{"compound": "monoclinic HfO2", "system": "tungsten–vacancy defect pair (W_Hf–Vac_Hf)", "method": "DFT-r2SCAN", "remark": "the host may rearrange around W_Hf–v_Hf(0); W_Hf–v_Hf can rearrange into a lower defect", "metastable E(0/-1) - E_VBM [eV]": 0.47}